First-principles data

Compound & Space group & System & Theory & Remark & Mean electron mass [m_e] \\
\hline
Na3HO & P21/m & - & r2SCAN & - & 0.66 \\
C$_{10}$H$_{8}$I$_{2}$N$_{2}$Pt & C2/c, #15 & at 4 GPa & HSE06+D3(BJ) & doubtful & 2.36 \\
Ag2 Al2 S1 Se3 & C2, #5 & - & LDA & - & 0.14 \\
As1 Bi3 S3 Te3 & R3m, #160 & - & r2SCAN+rVV10 & - & 0.29 \\